DFT results

Tl2TaF7 (P21/c) / r²SCAN / cell volume (Z = 4): 705.2 Å³
ZrAg5 (P4/mmm) / HSE06 / cell volume (Z = 1): 110.7 Å³
monoclinic CoNiO2 (cobalt nickel oxide) (No. 10) / PET-OMat-S (machine-learned potential) (remark: doubtful) / cell volume (4 atoms): 38.55 Å³
cubic Pb4Bi3 intermetallic (No. 220) / r2SCAN+rVV10 / cell volume: 900.8 Å³ / number of atoms in the cell: 28
Y2O2Se (P-3m1) / PBEsol / cell volume: 84.32 Å³ / number of formula units Z: 1
K2Pt (I4/mcm) / r2SCAN+rVV10 / cell volume: 372.4 Å³ / number of formula units Z: 4
Mg2TaO4 (Cm) / r²SCAN / cell volume (84 atoms): 948.4 Å³
Mg2SiO4 (Fd-3m) / MACE-MPA-0+D3(BJ) (machine-learned potential) / cell volume (56 atoms): 533.6 Å³
hexagonal InGaO3 (P63/mmc) / r²SCAN / cell volume (10 atoms): 115.8 Å³
monoclinic I3P3Sc8 (No. 12) / r²SCAN / cell volume: 665.2 Å³ / number of formula units Z: 2
cubic TiAgAl2 intermetallic (No. 225) / PET-OMat-S (machine-learned potential) / cell volume: 262.2 Å³ / number of atoms in the cell: 16
MgZr2Rh (P4mm) / MACE-MPA-0 (machine-learned potential) / cell volume: 78.36 Å³ / number of atoms in the cell: 4 / volume per atom: 19.59 Å³
Nb6Cr7 (R-3m) / r²SCAN / cell volume (hexagonal axes, 39 atoms): 571.4 Å³
rhombohedral AgZn intermetallic (No. 166) / PBE / cell volume (hexagonal axes): 98.43 Å³ / number of formula units Z: 3 / volume per atom: 16.40 Å³
orthorhombic FePd intermetallic (No. 70) / PBEsol / cell volume: 211.8 Å³ / number of atoms in the cell: 16
tetragonal Ti3WCu2 intermetallic (No. 123) / PET-MAD-S 1.6 (machine-learned potential) / cell volume: 89.09 Å³ / number of formula units Z: 1